- orthorhombic CsTlCu2I4 (cesium thallium copper iodide) (space group I222, #23): r2SCAN+rVV10 EFG Vzz (Cu) -6.57 ×10²¹ V/m², asymmetry parameter η of the Cu EFG tensor 0.08, unsigned quadrupole coupling constant (QCC) of Cu 34.9 MHz, highest nuclear quadrupole resonance frequency of copper 17.5 MHz, EFG Vzz (I) 27.3 ×10²¹ V/m², asymmetry parameter η of the I EFG tensor 0.55
- monoclinic Zr4Te5Se (space group C2/m, #12): r2SCAN+rVV10 Drude plasma energy ħΩ_p 2.48 eV, square root of the mean-square Fermi velocity 4.50 ×10⁵ m/s, product of resistivity and mean free path 38.3 ×10⁻¹⁶ Ω m², smallest principal plasma frequency 1.02 eV, maximum plasma frequency 3.65 eV, ρ × λ (best axis) 18.8 ×10⁻¹⁶ Ω m²
- orthorhombic Mg2(BO3)F (space group Pnma, #62), S-for-F substitution (S(F)): r2SCAN with HSE06 band edges (remark: further charges may be stable) zero-phonon line energy E_ZPL for capture of an electron by the defect with charge 0 4.07 eV, relaxation energy for electron capture in charge state 0 1.45 eV, average phonon energy for electron capture in charge state 0 69 meV, Huang–Rhys factor S (lower bound, electron capture, q = 0) 20.9, luminescence band maximum for radiative capture of an electron by the defect with charge 0 2.62 eV
- monoclinic RbNiUS4 (rubidium nickel uranium sulfide) (space group P21/m, #11): r2SCAN average Bader volume per Rb atom 27.8 Å3, average Bader volume per Ni atom 11.8 Å3, average Bader volume per U atom 18.6 Å3, average Bader volume per S atom 27.3 Å3
- monoclinic PbHg2S2Se (space group C2, #5): rev-vdW-DF2 formation energy from the elements -0.3 eV per atom
- triclinic Ti2Nb4CN5 (space group P1, #1), B-for-N substitution (B(N)) (site 1 of 5), 1 out of 15: r2SCAN density of states N(E) averaged over approximately EF ± 0.4 eV 0.398 states/eV per atom
- tetragonal LiCa2PSe (space group P4/mmm, #123): r2SCAN largest normal-mode wavenumber at the simulation cell's Brillouin-zone center 712.3 cm-1
- CdZn3Se4 (space group P-4m2): r2SCAN+rVV10 shear modulus G 24.3 GPa, Young's modulus E 64.8 GPa, Poisson ratio (ν) 0.33, ρ 5.44 g/cm^3, bulk modulus 64.1 GPa, universal elastic anisotropy index 0.82